{"compound": "Sr6SnPbO2", "space_group": "Fm-3m, no. 225", "method": "DFT (PBE)", "remark": "doubtful: it includes the strain energy of another functional's geometry", "Sr3PbO–Sr3SnO mixing energy (Pm-3m endmembers as reference) [meV/atom]": 0.409}